[AMSET without the carriers' screening of phonons (r2SCAN's bands fitted to HSE06's, with spin-orbit coupling)] CuZnAuSiTe4 (space group I-4), temperature: 300, bands: hse06, carriers: electrons, doping: 19: μn at 300 K from AMSET = 1036 cm²/(V s), AMSET electron mobility along the second-best axis at 300 K = 1036 cm²/(V s), fraction of electron scattering due to polar phonons in the pure crystal at 300 K = 93 %, electron POP scattering rate at 300 K (undoped crystal) = 11.4 per ps, AMSET carrier mobility at an n-type doping level of 10¹⁹ cm⁻³ and T = 300 K = 331 cm²/(V s), AMSET n-type conductivity at 300 K for n = 10¹⁹ cm⁻³ = 531 S/cm
[AMSET (r2SCAN's bands fitted to HSE06's, with spin-orbit coupling)] ordered Ge0.5Si0.5O2 (space group P2/c), temperature: 300, bands: hse06, carriers: electrons, doping: 19: μn at 300 K from AMSET = 338 cm²/(V s), AMSET electron mobility along the second-best axis at 300 K = 335 cm²/(V s), fraction of electron scattering due to polar phonons in the pure crystal at 300 K = 81 %, electron POP scattering rate at 300 K (undoped crystal) = 11.8 per ps, AMSET carrier mobility at an n-type doping level of 10¹⁹ cm⁻³ and T = 300 K = 157 cm²/(V s), AMSET n-type conductivity at 300 K for n = 10¹⁹ cm⁻³ = 252 S/cm